Computed values

| Formula | Space group | Functional | Result |
|---|---|---|---|
| KLiPaCl6 | P-31c, No. 163 | r²SCAN+rVV10 | density of states effective mass for electrons 30 m_0; conduction band effective density of states Nc at 300 K 4e+21 per cm³; separation between the lowest conduction band and the next one of the same spin 0.00 eV; energy separation to the opposite-spin conduction band minimum 0.33 eV; mh* (DOS) 28 m_0; Nv at 300 K 3.6e+21 per cm³ |
| LiTlSnSe2 | C2/m, No. 12 | r²SCAN+rVV10 | density of states effective mass for electrons 0.54 m_0; conduction band effective density of states Nc at 300 K 9.9e+18 per cm³; energy of the next conduction band above the lowest one 1.23 eV; hole mass 0.43 m_0; mh* (DOS) 0.69 m_0; Nv at 300 K 1.4e+19 per cm³ |
| C11H11N3O4 | P-1, No. 2 | r²SCAN+rVV10 | density of states effective mass for electrons 6.0 m_0; conduction band effective density of states Nc at 300 K 3.7e+20 per cm³; energy of the next conduction band above the lowest one 0.00 eV; hole mass 35 m_0; mh* (DOS) 17 m_0; Nv at 300 K 1.7e+21 per cm³ |
| C15H14BrNO3 | P-1, No. 2 | r²SCAN+rVV10 | density of states effective mass for electrons 7.8 m_0; conduction band effective density of states Nc at 300 K 5.4e+20 per cm³; energy of the next conduction band above the lowest one 0.20 eV; hole mass 14 m_0; mh* (DOS) 11 m_0; Nv at 300 K 8.9e+20 per cm³ |
| Cm2MoN4 | Fddd | r2SCAN meta-GGA | density of states effective mass for electrons 0.43 m_0; conduction band effective density of states Nc at 300 K 7e+18 per cm³; separation between the lowest conduction band and the next one of the same spin 0.94 eV; hole mass 1.8 m_0; mh* (DOS) 3.5 m_0; Nv at 300 K 1.6e+20 per cm³ |
| Na2Pt(SeO3)2 | C2/m | r2SCAN meta-GGA | density of states effective mass for electrons 2.5 m_0; conduction band effective density of states Nc at 300 K 9.8e+19 per cm³; energy of the next conduction band above the lowest one 1.19 eV; hole mass 7.3 m_0; mh* (DOS) 17 m_0; Nv at 300 K 1.7e+21 per cm³ |
| tin disulfide | R-3m, No. 166 | r²SCAN+rVV10 | density of states effective mass for electrons 1.8 m_0; conduction band effective density of states Nc at 300 K 6.2e+19 per cm³; energy of the next conduction band above the lowest one 0.00 eV; hole mass 1.3 m_0; mh* (DOS) 6.2 m_0; Nv at 300 K 3.9e+20 per cm³ |
| M-fergusonite samarium tantalate | - | r2SCAN meta-GGA | density of states effective mass for electrons 1.8 m_0; conduction band effective density of states Nc at 300 K 6.2e+19 per cm³; energy of the next conduction band above the lowest one 0.17 eV; hole mass 2.2 m_0; mh* (DOS) 2.7 m_0; Nv at 300 K 1.1e+20 per cm³ |
| Ag2CuZnF6 | P21/c, No. 14 | r2SCAN meta-GGA | density of states effective mass for electrons 20 m_0; conduction band effective density of states Nc at 300 K 2.2e+21 per cm³; separation between the lowest conduction band and the next one of the same spin 0.00 eV; hole mass 4.3 m_0; mh* (DOS) 4.8 m_0; Nv at 300 K 2.6e+20 per cm³ |
| SrCO3 | C2/m | r2SCAN meta-GGA | density of states effective mass for electrons 0.72 m_0; conduction band effective density of states Nc at 300 K 1.5e+19 per cm³; energy of the next conduction band above the lowest one 0.92 eV; hole mass 2.8 m_0; mh* (DOS) 5.3 m_0; Nv at 300 K 3.1e+20 per cm³ |
| FrHgPuSe3 | Cmcm, No. 63 | r²SCAN+rVV10 | density of states effective mass for electrons 4.8 m_0; conduction band effective density of states Nc at 300 K 2.7e+20 per cm³; separation between the lowest conduction band and the next one of the same spin 0.03 eV; energy separation to the opposite-spin conduction band minimum 0.15 eV; hole mass 1.2 m_0; mh* (DOS) 1.0 m_0 |
| C11H9ClN4OS2 | P-1 | r²SCAN+rVV10 | density of states effective mass for electrons 11 m_0; conduction band effective density of states Nc at 300 K 9.7e+20 per cm³; energy of the next conduction band above the lowest one 0.05 eV; hole mass 2.8 m_0; mh* (DOS) 4.4 m_0; Nv at 300 K 2.3e+20 per cm³ |
| K2NaTlO3 | P21/c | r2SCAN meta-GGA | density of states effective mass for electrons 0.44 m_0; conduction band effective density of states Nc at 300 K 7.4e+18 per cm³; energy of the next conduction band above the lowest one 0.91 eV; hole mass 7.6 m_0; mh* (DOS) 6.3 m_0; Nv at 300 K 4e+20 per cm³ |
| SiPF | P3m1, No. 156 | r²SCAN+rVV10 | density of states effective mass for electrons 3.3 m_0; conduction band effective density of states Nc at 300 K 1.5e+20 per cm³; energy of the next conduction band above the lowest one 0.80 eV; hole mass 1.2 m_0; mh* (DOS) 2.3 m_0; Nv at 300 K 9e+19 per cm³ |
| Sr2HgNpS5 | Cmc21, No. 36 | r²SCAN+rVV10 | density of states effective mass for electrons 6.5 m_0; conduction band effective density of states Nc at 300 K 4.2e+20 per cm³; separation between the lowest conduction band and the next one of the same spin 0.00 eV; energy separation to the opposite-spin conduction band minimum 0.77 eV; hole mass 0.88 m_0; mh* (DOS) 0.64 m_0 |
| CsLiYCl5 | C2/c | r²SCAN+rVV10 | density of states effective mass for electrons 4.1 m_0; conduction band effective density of states Nc at 300 K 2.1e+20 per cm³; energy of the next conduction band above the lowest one 0.09 eV; hole mass 11 m_0; mh* (DOS) 16 m_0; Nv at 300 K 1.7e+21 per cm³ |
| MgOs2O6 | P42/mnm, No. 136 | r2SCAN meta-GGA | density of states effective mass for electrons 1.9 m_0; conduction band effective density of states Nc at 300 K 6.6e+19 per cm³; separation between the lowest conduction band and the next one of the same spin 0.06 eV; hole mass 2.3 m_0; mh* (DOS) 8.1 m_0; Nv at 300 K 5.8e+20 per cm³ |
| V5O12 | P1, No. 1 | r²SCAN+U | density of states effective mass for electrons 3.3 m_0; conduction band effective density of states Nc at 300 K 1.5e+20 per cm³; separation between the lowest conduction band and the next one of the same spin 0.09 eV; energy separation to the opposite-spin conduction band minimum 0.10 eV; hole mass 3.7 m_0; mh* (DOS) 2.3 m_0 |
| Cs3Mo2I9 | P63/mmc, No. 194 | r²SCAN+U+rVV10 | density of states effective mass for electrons 2.8 m_0; conduction band effective density of states Nc at 300 K 1.2e+20 per cm³; separation between the lowest conduction band and the next one of the same spin 0.00 eV; hole mass 2.4 m_0; mh* (DOS) 2.0 m_0; Nv at 300 K 7.2e+19 per cm³ |
| BaUS3 | Imma, No. 74 | r²SCAN+rVV10 | density of states effective mass for electrons 1.6 m_0; conduction band effective density of states Nc at 300 K 5.1e+19 per cm³; separation between the lowest conduction band and the next one of the same spin 0.20 eV; energy separation to the opposite-spin conduction band minimum 0.92 eV; hole mass 3.4 m_0; mh* (DOS) 3.9 m_0 |
| AlRuO4 | P21/c, No. 14 | r2SCAN meta-GGA | density of states effective mass for electrons 9.4 m_0; conduction band effective density of states Nc at 300 K 7.3e+20 per cm³; separation between the lowest conduction band and the next one of the same spin 0.00 eV; hole mass 3.0 m_0; mh* (DOS) 9.2 m_0; Nv at 300 K 7e+20 per cm³ |
| Cs3KRu2O8 | P-3m1, No. 164 | r2SCAN meta-GGA | density of states effective mass for electrons 17 m_0; conduction band effective density of states Nc at 300 K 1.7e+21 per cm³; separation between the lowest conduction band and the next one of the same spin 0.01 eV; hole mass 27 m_0; mh* (DOS) 18 m_0; Nv at 300 K 1.9e+21 per cm³ |
| Na2UNp2Se6 | C2/m, No. 12 | r²SCAN+rVV10 | density of states effective mass for electrons 2.3 m_0; conduction band effective density of states Nc at 300 K 8.8e+19 per cm³; separation between the lowest conduction band and the next one of the same spin 0.29 eV; energy separation to the opposite-spin conduction band minimum 1.12 eV; hole mass 1.0 m_0; mh* (DOS) 1.1 m_0 |
| MnC6O6N2H6S2F6 | P-1, No. 2 | r²SCAN+U+rVV10 | density of states effective mass for electrons 5.2 m_0; conduction band effective density of states Nc at 300 K 3e+20 per cm³; separation between the lowest conduction band and the next one of the same spin 0.02 eV; energy separation to the opposite-spin conduction band minimum 0.50 eV; hole mass 5.6 m_0; mh* (DOS) 7.8 m_0 |
| Ca2PaScBi4 | P2/m, No. 10 | r²SCAN+rVV10 | density of states effective mass for electrons 1.2 m_0; conduction band effective density of states Nc at 300 K 3.3e+19 per cm³; energy of the next conduction band above the lowest one 0.00 eV; hole mass 0.78 m_0; mh* (DOS) 1.3 m_0; Nv at 300 K 3.8e+19 per cm³ |
| silver(II) sulfate | P-1, No. 2 | r2SCAN meta-GGA | density of states effective mass for electrons 5.3 m_0; conduction band effective density of states Nc at 300 K 3.1e+20 per cm³; separation between the lowest conduction band and the next one of the same spin 0.04 eV; hole mass 3.0 m_0; mh* (DOS) 8.4 m_0; Nv at 300 K 6.1e+20 per cm³ |
| Cs3VCl6 | P21/c, No. 14 | r²SCAN+U+rVV10 | density of states effective mass for electrons 11 m_0; conduction band effective density of states Nc at 300 K 8.9e+20 per cm³; separation between the lowest conduction band and the next one of the same spin 0.00 eV; energy separation to the opposite-spin conduction band minimum 1.18 eV; hole mass 28 m_0; mh* (DOS) 12 m_0 |
| TlNpS2Cl | P21/m, No. 11 | r²SCAN+rVV10 | density of states effective mass for electrons 12 m_0; conduction band effective density of states Nc at 300 K 1.1e+21 per cm³; separation between the lowest conduction band and the next one of the same spin 0.00 eV; hole mass 3.2 m_0; mh* (DOS) 4.7 m_0; Nv at 300 K 2.5e+20 per cm³ |
| BaAgNiF6 | C2, No. 5 | r²SCAN+U | density of states effective mass for electrons 19 m_0; conduction band effective density of states Nc at 300 K 2.1e+21 per cm³; separation between the lowest conduction band and the next one of the same spin 3.67 eV; hole mass 23 m_0; mh* (DOS) 15 m_0; Nv at 300 K 1.5e+21 per cm³ |
| Cr(OH)3 | R-3, No. 148 | r²SCAN+U | density of states effective mass for electrons 2.6 m_0; conduction band effective density of states Nc at 300 K 1.1e+20 per cm³; separation between the lowest conduction band and the next one of the same spin 0.00 eV; energy separation to the opposite-spin conduction band minimum 0.96 eV; hole mass 8.3 m_0; mh* (DOS) 8.5 m_0 |
| C4H8N10O6 | P-1 | r²SCAN+rVV10 | density of states effective mass for electrons 13 m_0; conduction band effective density of states Nc at 300 K 1.2e+21 per cm³; energy of the next conduction band above the lowest one 0.27 eV; hole mass 20 m_0; mh* (DOS) 11 m_0; Nv at 300 K 8.9e+20 per cm³ |
| RbMgMnCl5 | C2/c | r²SCAN+U+rVV10 | density of states effective mass for electrons 1.7 m_0; conduction band effective density of states Nc at 300 K 5.8e+19 per cm³; separation between the lowest conduction band and the next one of the same spin 0.05 eV; hole mass 7.3 m_0; mh* (DOS) 6.3 m_0; Nv at 300 K 3.9e+20 per cm³ |